With PBE, we obtain for the (100) surface of ZrNiGe2 (Pmn21) (3.9 Å film) a surface energy per unit area of 1.16 J m⁻².